Simulation summary

When a CaBi2 contact on Si (111) is calculated with r2SCAN with HSE06 band edges (remark: this method failed its lab check), the φ_Bn is 0.80 eV and the φ_Bp is 0.32 eV. When La2Pd4SnGe3 (P-4m2) is calculated with DFT (r2SCAN), the Fermi-level DOS including spin-orbit effects is 0.60 per eV per atom. We ran HISS on Cd replacing Ca (3-fold site) in Ca8Pt5Au (I-4) (1 of 16 replaced) and found that its average DOS within approximately ±0.4 eV of the Fermi level is 0.334 states/eV per atom. When AcBiSnO6 (P-31c) is calculated with r2SCAN shifted to the HSE06 gap, the ordinary refractive index at 589 nm is 2.03 and the refractive index along the c axis at 589 nm is 1.98. When Y2Cu3Zn12Si2 (R-3m) is calculated with DFT (r2SCAN), the cell volume per atom is 15 Å3/atom. We ran DFT (r2SCAN) on Na4ThMo4O16(1 0 1) surface (I4_1/a) and found that its surface ionisation energy is 7.2 eV. We ran DFT (r2SCAN) on Ba2AuIn3 (Cm) and found that its shear modulus is 17.1 GPa, its Young modulus is 44.4 GPa, its Poisson's ratio is 0.30, its density is 7.26 g/cm^3, its bulk modulus under hydrostatic loading is 35.9 GPa and its elastic anisotropy index Aᵁ is 0.78. When La2PtCu (Amm2) ((100)-plane biaxial strain: -1.2%) is calculated with MACE-MPA-0 (machine-learned potential) (remark: without LO-TO splitting), the ω_max(Γ) is 118 1/cm.